First-principles data

Calculations on Na3TaBr2F6 (P-1) with r2SCAN+rVV10 yield a conventional cell volume (24 atoms) of 470.6 Å³.

Calculations on InAl₃Sb₄ (Pm) with PET-MAD-S 1.6 (machine-learned potential) yield a conventional cell volume of 246.3 Å³ and a number of atoms in the cell of 8.

With r2SCAN, we obtain for B₂TeO₆ (P2₁/c) a conventional cell volume (Z = 2) of 196.4 Å³.

Calculations on Y₂GaN₃ (I4/mmm) with WC yield a conventional cell volume (Z = 2) of 158.8 Å³.

Calculations on Pb₆SnS₇ (R3̄) with PBEsol yield a conventional cell volume (hexagonal axes) of 1067 Å³ and a number of formula units Z of 3.

With PBEsol, we obtain for In₃GaAl₄N₂P₆ (Cm) a conventional cell volume of 632.2 Å³ and a number of formula units Z of 2.

With PET-OMat-S+D3(BJ) (machine-learned potential), we obtain for ZnSnN2 (R3m) a conventional cell volume (hexagonal axes, Z = 3) of 164.2 Å³ and a volume per atom of 13.68 Å³.

Calculations on TiFeS₂ (P3̄m1) with PET-OMat-S (machine-learned potential) yield a conventional cell volume of 57.69 Å³ and a number of atoms in the cell of 4.